When B2NSb (R3m) is calculated with DFT (PBEsol), the lowest q = 0 optical phonon frequency ν_opt (minus sign if imaginary) is -192.8 cm⁻¹.